Calculations on n-type carriers in MgZn(SO4)2 in P2_1/c with HSE06 + SOC yield a highest power factor over relaxation time (300 K) of 3.1 ×10¹⁰ W/(m K² s), a highest power factor over relaxation time (600 K) of 8.5 ×10¹⁰ W/(m K² s) and a highest power factor over relaxation time (900 K) of 16 ×10¹⁰ W/(m K² s).
Calculations on Sc4Sb2AsSe in P2/m with r2SCAN yield a mean Bader charge (Sc) of 1.61 e, a mean Bader charge (Sb) of -1.59 e, a mean Bader charge (As) of -1.80 e and a mean Bader charge (Se) of -1.47 e.
With r2SCAN + SOC, we obtain for holes in Sr2BiVO6 in Cmc21 a highest power factor over relaxation time (300 K) of 8.5 ×10¹⁰ W/(m K² s), a highest power factor over relaxation time (600 K) of 13 ×10¹⁰ W/(m K² s) and a highest power factor over relaxation time (900 K) of 16 ×10¹⁰ W/(m K² s).
Calculations on ZnSiSb2 in I-42d with PBEsol (remark: doubtful) yield a static permittivity of 18.0.
Calculations on glassy Ge34Te30S36 with r2SCAN with HSE06's shift (remark: a learned potential made the glass) yield a refractive index at 1550 nm of 3.107.
With HSE06+D3, we obtain for La2Te2S in R-3m (biaxially strained by -1.5% in the (0001) plane) a calculated band gap of 1.58 eV.
Calculations on cerium silver iodide (CeAgI4) in P2/m with r2SCAN+rVV10 yield a cohesive energy of 3.35 eV/atom, a density of 5.41 g/cm³ and a formation energy with spin-orbit coupling of -1.112 eV/atom.
Calculations on indium gallium aluminum nitride (InGa3AlN5) in R3m (biaxially strained by -0.8% in the (0001) plane) with PET-OMat-S (machine-learned potential) (remark: without LO-TO splitting) yield a top optical phonon of 753 cm-1.
Calculations on KInC2O6 in R-3 (biaxially strained by -0.8% in the (0001) plane) with LDA yield an energy relative to the unstrained cell of 0.638 meV/atom and a mean in-plane stress, positive in tension of -0.901 GPa.
Calculations on Rb2Sc2F4Br3Cl in I4mm (under biaxial strain of -4.5% in the (001) plane, other dimensions fixed) with HSE06 yield a calculated band gap of 5.22 eV.
With r2SCAN, we obtain for a neutral Mg vacancy defect in LiNbO3-type MgSnO3 (Mg-rich conditions) a unrelaxed formation energy of 10.46 eV and a change of net moment of 2 μB.
With r2SCAN+rVV10, we obtain for Cs3Sb2I6Br3 in P-3m1 an energy of formation of -1.14 eV/atom.
Calculations on InAl4AsSb4 in R3m (+0.75% strain applied along the [11-20] axis) with HSE03 yield a calculated band gap of 0.35 eV.
Calculations on magnesium nickel oxide (Mg2NiO4) in Imma with r2SCAN+U yield a field gradient Vzz (Ni) of -8.11 ×10²¹ V/m², a field gradient's asymmetry (Ni) of 0.15, a quadrupole coupling size (Ni) of 31.8 MHz and a highest NQR line (Ni) of 15.9 MHz.
With r2SCAN, intrinsic part, bands filled at 300 K, we obtain for zinc thallium antimonide (Zn2TlSb2) in I4cm a spin Hall conductivity in r2SCAN of 422 ħ/e S/cm.
With r2SCAN, we obtain for the Pt-Cu-Al compound PtCuAl in Fdd2 a mean Bader charge (Pt) of -1.86 e, a mean Bader charge (Cu) of -0.18 e and a mean Bader charge (Al) of 2.04 e.
With optB88-vdW, we obtain for tantalum arsenide (Ta2As) in P-62m a density of states within about 0.2 eV of the Fermi level of 0.515 states/eV per atom.
With r2SCAN+rVV10, we obtain for cubic Ca3BiN(110) deposited on trigonal gallium arsenate (01-12) a work of separation of 1.50 J/m² and a shortest distance across of 1.84 Å.
With r2SCAN+U, we obtain for TlUV2O8 in P-3m1 an energy of formation of -2.53 eV/atom.
Calculations on P4N3Cl11 in R3 with r2SCAN+rVV10 yield a mean electron mass of 4.40 m_e.
With r2SCAN, we obtain for BaCu5AuP2 in P4/mmm a volume of 16.8 Å³/atom.
With r2SCAN, we obtain for strontium platinum oxide (Sr3PtO6) in R-3 (T/K = 600) a frequency below which heat is carried in 100 nm grains (50%) of 50 cm-1 and a frequency below which heat is carried in 100 nm grains (90%) of 142 cm-1.
With PBE, we obtain for tin fluoride (SnF4) in I4/mmm an energy of formation of -2.35 eV/atom. Experiment gives it a formation enthalpy of -1188 kJ/mol (298.15 K).
With r2SCAN+U, we obtain for strontium neptunium zirconium oxide (SrNpZrO6) in P-31c a field gradient Vzz (Sr) of -0.21 ×10²¹ V/m², a field gradient's asymmetry (Sr) of 0.00, a quadrupole coupling size (Sr) of 1.56 MHz, a highest NQR line (Sr) of 0.259 MHz, a field gradient Vzz (Zr) of 6.12 ×10²¹ V/m² and a field gradient's asymmetry (Zr) of 0.00.